Calculations on PbO in Pnma with DFT-LDA yield a unit cell volume (8 atoms) of 142.2 Å³.
Calculations on ZnInPSe in R3m with r²SCAN+rVV10 yield a unit cell volume (hexagonal axes, Z = 3) of 289.6 Å³.
With r²SCAN+rVV10, we obtain for CrUO5(SO4) in P21/c a unit cell volume of 763.2 Å³ and a number of atoms in the cell of 48.
Calculations on GeSnSSe in R3m with r²SCAN yield a unit cell volume (hexagonal axes) of 297.6 Å³ and a number of formula units Z of 3.
Calculations on cubic BaMoO3 with r²SCAN yield a unit cell volume of 66.65 Å³, a number of formula units Z of 1 and a volume per atom of 13.33 Å³.
With r²SCAN+D3, we obtain for Cr5Ge3 in I4/mcm a unit cell volume (32 atoms) of 458.2 Å³ and a volume per atom of 14.32 Å³.
With PET-MAD-S 1.6 (machine-learned potential), we obtain for K2Au2GeSe4 in Fddd a unit cell volume of 2053 Å³ and a number of atoms in the cell of 72.
With r²SCAN+SOC, we obtain for CaAgIn2 in R3m a unit cell volume (hexagonal axes, 12 atoms) of 316.4 Å³.
With GGA-PBEsol, we obtain for Ba2LuVO6 in Fm-3m a unit cell volume of 539.8 Å³, a number of formula units Z of 4 and a volume per atom of 13.50 Å³.
With r²SCAN+rVV10, we obtain for OsBr5Cl in P-1 a unit cell volume of 409.9 Å³ and a number of formula units Z of 2.
Calculations on ordered Cd0.5Zn0.5O in Pmc21 with HSE yield a unit cell volume of 111.7 Å³, a number of atoms in the cell of 8 and a volume per atom of 13.96 Å³.
With HSE, we obtain for ilmenite-type zinc metagermanate in R-3 a unit cell volume (hexagonal axes, Z = 6) of 296.5 Å³ and a volume per atom of 9.883 Å³.